{"compound": "Rh₄Hf₃", "space_group": "No. 148", "method": "r2SCAN", "volume of the conventional unit cell (hexagonal axes, 42 atoms) [Å³]": 698.5, "volume per atom [Å³]": 16.63}
{"compound": "ZrHo₃K₃S₈", "space_group": "No. 166", "method": "r2SCAN+rVV10", "volume of the conventional unit cell (hexagonal axes, 45 atoms) [Å³]": 1176, "volume per atom [Å³]": 26.14}
{"compound": "Nb3Mo3AlSn", "space_group": "R3", "method": "r2SCAN+rVV10", "volume of the conventional unit cell (hexagonal axes) [Å³]": 402.2, "number of formula units Z": 3}
{"compound": "W₆B₃C", "space_group": "No. 38", "method": "HSE06", "volume of the conventional unit cell (20 atoms) [Å³]": 226.7, "volume per atom [Å³]": 11.33}
{"compound": "potassium metaborate", "space_group": "No. 167", "method": "HSE06+D3", "volume of the conventional unit cell (hexagonal axes, 72 atoms) [Å³]": 990.7, "volume per atom [Å³]": 13.76}
{"compound": "PdNiY₂As₂", "space_group": "No. 26", "method": "r2SCAN", "volume of the conventional unit cell (12 atoms) [Å³]": 229.5}
{"compound": "Sn₇Sb", "space_group": "No. 121", "method": "r2SCAN", "volume of the conventional unit cell [Å³]": 445.0, "number of atoms in the cell": 16}
{"compound": "Ga₂AsSb", "space_group": "No. 166", "method": "PBEsol", "volume of the conventional unit cell (hexagonal axes) [Å³]": 250.4, "number of formula units Z": 3, "volume per atom [Å³]": 20.86}